Computed values

compound; symmetry; functional; remark; net moment [μB/formula unit]
Tc2P; Pnma; r2SCAN; -; 0.00
VMn5P4; Cmc2_1; PBE; another spin order may be lower; 7.28
Y2Re2O7; Fd-3m; r2SCAN; -; 0.00
ErFe4B; P6/mmm; r2SCAN; 4f moments left out; 8.39